Simulation summary

Task: estimate the r2SCAN result for the Ti_In defect (next to 3 As and 1 P) in In4Ga3P3As4 (Cm) (substituted fraction x = 1/12).
Answer: a-axis length 7.120 Å, lattice parameter b 4.114 Å, lattice constant c 23.76 Å and per-atom volume change ΔV/V0 -0.490 %

As measured, Ba4Ag3Ge20 (Pm-3n) has a = 10.847 Å (clathrate type I, 298 K).
Task: estimate the r²SCAN+D3 result for Ba4Ag3Ge20 (Pm-3n).
Answer: a-axis length 10.816 Å

In experiments on unstrained HfO2 (tetragonal, P42/nmc), the density is 10010 kg/m³, or 10.01 g/cm³.
Q: What does HSE06 give for tetragonal HfO2 (ε_[001] = +1.5%, uniaxial)?
A: The a-axis length is 3.551 Å, the lattice constant c is 5.229 Å, the density is 10.60 g/cm³, the mean nearest-neighbor separation is 2.047 Å, the d_min(O–first shell) is 2.047 Å and the first-shell O bond distance (max.) is 2.047 Å.

Q: What does PBEsol give for BaMg3 (P63/mmc)?
A: The a-axis length is 7.427 Å, the lattice constant c is 5.371 Å, the density is 2.721 g/cm³, the mean nearest-neighbor separation is 3.317 Å and the minimum nearest-neighbour distance is 3.215 Å.